Simulation summary

We ran r²SCAN on TiTa6W2 [C2/m] and found that its volume of the conventional unit cell (Z = 2) is 313.4 Å³ and its volume per atom is 17.41 Å³.
When Ba2Zn2SiPb [P-6m2] is calculated with GGA-PBEsol, the cell volume V is 173.5 Å³, the number of formula units Z is 1 and the volume per atom is 28.91 Å³.